Computed values

compound  symmetry  theory  net magnetic moment [μB/formula unit]
Rb2Co4O7  C2/m  PBE+U  0.00
Fe7Co  P4/mmm  vdW-DF2  18.31
BaCu2Se2  I4/mmm  r²SCAN  0.00
TiCrAl6  P4/mmm  r²SCAN  2.29